Simulation summary

| Compound | Symmetry | Functional | Result |
|---|---|---|---|
| Zr3Ta2 | P3m1 | PET-OMAD-S (machine-learned potential) | unit cell volume (Z = 2) 203.1 Å³ |
| Pa3Sb4 | I-43d | r2SCAN | unit cell volume (28 atoms) 780.6 Å³ |